Simulation summary

compound  symmetry  theory  result
Zr4ZnCdN  P-1  MACE-MPA-0 (machine-learned potential)  conventional cell volume (14 atoms) 260.2 Å³
Ni2GaAl2  P3m1  GGA-PBEsol  unit-cell volume 67.13 Å³; number of formula units Z 1
AlB2-type YB2  P6/mmm  vdW-DF3-opt2  unit cell volume 35.88 Å³; number of formula units Z 1
Hf6Nb2WIn3  Cmmm  GGA-PBEsol  cell volume V 480.3 Å³; number of formula units Z 2; volume per atom 20.01 Å³
Mg2CdBN3  P63/mmc  optB86b-vdW  cell volume (Z = 2) 193.5 Å³
cubic CaGeO3 perovskite  Pm-3m  OFR2  unit-cell volume 52.27 Å³; number of formula units Z 1
InGaN2  R-3m  GFN1-xTB (tight binding)  unit cell volume (hexagonal axes) 151.1 Å³; number of formula units Z 3
NbTaC2  P4/mmm  LDA  unit cell volume 43.19 Å³; number of formula units Z 1; volume per atom 10.80 Å³
Pb3Mg2S3Se2  R3m  GGA-PBEsol  volume of the conventional unit cell (hexagonal axes) 704.8 Å³; number of formula units Z 3; volume per atom 23.49 Å³
Ba2AsBr  R-3m  r2SCAN+rVV10  unit-cell volume (hexagonal axes, 12 atoms) 456.6 Å³
AuRhSe2  R-3m  vdW-DF-C09  unit-cell volume (hexagonal axes, 12 atoms) 263.6 Å³
Co2Ni3Si10  I4/mmm  BLYP  volume of the conventional unit cell 414.3 Å³; number of formula units Z 2
Cu2GaAsSe4  I-4  GGA-PBEsol  cell volume (Z = 2) 365.6 Å³
WSiGe  P3212  optB88-vdW  conventional cell volume (Z = 3) 132.7 Å³
HoAsO4  I41/a  r2SCAN+rVV10  conventional cell volume (24 atoms) 272.4 Å³
Sr2Mn2CmO7  I4/mmm  r2SCAN+U  conventional cell volume (24 atoms) 295.9 Å³; volume per atom 12.33 Å³